Computed values

crystal  symmetry  method  heat of formation [eV atom⁻¹]
monoclinic Cs6I3Br2F  C2/m, no. 12  r2SCAN+rVV10  -2.00